DFT results

Formula	Symmetry	Method	Remark	Result
Ce1 Rh1 Si2	#63	r²SCAN	-	unit cell volume 296.2 Å³; number of atoms in the cell 16; volume per atom 18.51 Å³
Ag2 Mg1 Te2	#164	r²SCAN	-	cell volume 126.1 Å³; number of formula units Z 1
ZrCl4	P2/c	revTPSS	it relaxed far from the starting structure	volume of the conventional unit cell 414.2 Å³; number of formula units Z 2
Ga2 Sc1 Zr3	#115	AM05	-	volume of the unit cell 119.9 Å³; number of atoms in the cell 6
Ge1 Pt1 Te1	#198	r2SCAN+SOC	-	unit-cell volume 249.2 Å³; number of formula units Z 4; volume per atom 20.77 Å³
C1 Gd1 Rh3	#221	GGA-PBEsol	-	conventional cell volume 70.70 Å³; number of formula units Z 1; volume per atom 14.14 Å³
Au1 Te3 Zn2	#9	r2SCAN+rVV10	-	unit cell volume 683.3 Å³; number of atoms in the cell 24; volume per atom 28.47 Å³
Rb2MoWBr12	R-3m	BEEF-vdW	-	volume of the unit cell (hexagonal axes, 48 atoms) 1760 Å³; volume per atom 36.66 Å³
Ge1 O8 Sn1 Zr2	#121	GGA-PBEsol	-	unit cell volume (24 atoms) 259.8 Å³; volume per atom 10.83 Å³
NbPO5	P4/nmm	r2SCAN+rVV10	-	volume of the conventional unit cell 167.7 Å³; number of formula units Z 2
Au1 Cd1 Cu1 Si1 Te4	#82	HSE06+D3	-	cell volume V (16 atoms) 447.5 Å³; volume per atom 27.97 Å³
LaAgSb2	P4/nmm	PET-OMAD-S (machine-learned potential)	-	cell volume V (Z = 2) 203.8 Å³
Sr2Eu(AsO4)2	R-3m	r²SCAN	-	conventional cell volume (hexagonal axes) 542.5 Å³; number of atoms in the cell 39
Ti2V3Mo2	C2/m	PET-MAD-S 1.6 (machine-learned potential)	-	unit cell volume 209.6 Å³; number of formula units Z 2; volume per atom 14.97 Å³
C2 N2 Te1	#64	r2SCAN+D3(BJ)	-	unit cell volume 872.7 Å³; number of atoms in the cell 40
Hf1 Pd4 Si4 W3	#6	SevenNet-0 (machine-learned potential)	-	unit cell volume 179.2 Å³; number of atoms in the cell 12; volume per atom 14.94 Å³
Th2S3	Pnma	optB86b-vdW	-	unit-cell volume (Z = 4) 460.0 Å³
trigonal silver fulminate (AgNCO)	#148	HSE	-	unit cell volume (hexagonal axes) 1294 Å³; number of formula units Z 18
ordered Sn0.25Si0.75	#164	GGA-PBEsol	-	unit cell volume 186.1 Å³; number of atoms in the cell 8
cesium titanium trichloride (CsTiCl3)	#187	GGA-PBE	-	unit cell volume 289.3 Å³; number of formula units Z 2
AlGa3N3As	Cm	GGA-PBEsol	-	unit cell volume 216.4 Å³; number of atoms in the cell 16
calcium ferrite (CaFe2O4)	#141	r2SCAN+U	-	unit cell volume (Z = 4) 341.6 Å³
As3 In1 Se6	#11	r2SCAN+rVV10	-	cell volume V (Z = 2) 505.4 Å³; volume per atom 25.27 Å³
Fe1 Ni14 Si1	#123	r²SCAN	-	volume of the unit cell 169.3 Å³; number of atoms in the cell 16